Simulation summary

LaIrSiN [P4/nmm] was studied in OFR2, where its unit cell volume (8 atoms) equals 131.0 Å³. Within PET-OMAD-S (machine-learned potential), ZrSiC2 [P6_3mc] is found to have a unit cell volume (Z = 2) of 105.9 Å³. brownmillerite-type Ca2MnAlO5 was studied in DFT (r2SCAN), where its unit cell volume (Z = 4) equals 428.8 Å³. Within PET-OMAD-S (machine-learned potential), Y2RhGe (yttrium rhodium germanide) [Amm2] is found to have a unit cell volume (8 atoms) of 171.9 Å³ and a volume per atom of 21.48 Å³. Rh2HfSi (rhodium hafnium silicide) [Cmcm] was studied in DFT (r2SCAN), where its unit cell volume equals 241.9 Å³ and its number of atoms in the cell equals 16. AgCuZnSnTe4 [Ama2] was studied in DFT (PBEsol), where its unit cell volume equals 944.9 Å³, its number of formula units Z equals 4 and its volume per atom equals 29.53 Å³. Within DFT (PBEsol), Nb4FeS8 [F-43m] is found to have a unit cell volume (52 atoms) of 962.3 Å³. ZnSiN2 [R3m] was studied in DFT (r2SCAN), where its unit cell volume (hexagonal axes) equals 125.8 Å³ and its number of atoms in the cell equals 12. Within DFT (PBEsol), WRe3P6Sb2 [Cm] is found to have a unit cell volume of 384.0 Å³, a number of atoms in the cell of 24 and a volume per atom of 16.00 Å³. Within HSE06+D3, D022 VAl3 [I4/mmm] is found to have a unit cell volume (Z = 2) of 109.4 Å³. ScNbSi (scandium niobium silicide) [Pnma] was studied in DFT (r2SCAN), where its unit cell volume (12 atoms) equals 220.0 Å³. Within DFT (r2SCAN), Ti2WHf3 [P4/mmm] is found to have a unit cell volume (Z = 1) of 116.8 Å³ and a volume per atom of 19.47 Å³.